Calculated properties

formula; space group; system; theory; remark; result
Ag3 Nb1 S2 Se2; Cmm2; missing Nb atom (VNb); r2SCAN+rVV10 with HSE06 band edges; -; "(0/+) charge transition level above the VBM 0.26 eV; (0/+) charge transition level below the CBM 2.03 eV; (-/0) charge transition level above the VBM 0.99 eV; (-/0) charge transition level below the CBM 1.30 eV"
actinium plutonium oxide (AcPuO5); Immm; -; r2SCAN+U; -; net magnetization 0.00 μB/atom
Ge1 Li2 Te3; Cmc21; -; HSEsol; without LO-TO splitting; ω_max(Γ) 337 cm⁻¹
Ti (0001) on zircon-structured HfSiO4 (100); -; -; r2SCAN+rVV10; this method failed its lab check; "W_sep 1.99 J m-2; W_adh (upper limit 2 × metal surface energy) 1.99 J m-2; angle of contact 100 °"